| crystal | space group | method | result |
|---|---|---|---|
| orthorhombic RbLaCdTe3 | Cmcm | r2SCAN+rVV10 | band centre from the valence band top (filled shells, Cd 4d) -8.29 eV; electrons per atom (filled shells, Te 5s) 1.8; band centre from the valence band top (filled shells, Te 5s) -10.06 eV; electrons per atom (filled shells, Te 5p) 4.8; band centre from the valence band top (filled shells, Te 5p) -1.45 eV |
| rhombohedral Ga3VO7 | R3m | r²SCAN | lattice thermal conductivity in its best direction at 300 K by the Boltzmann equation in r2SCAN 4.24 W/(m K) |
| Mg2Pd2Ga | Immm | r²SCAN | bulk modulus 93 GPa |
| Rb4BaU3O12 | Im-3m | r²SCAN | field gradient's asymmetry (U) 0.00 |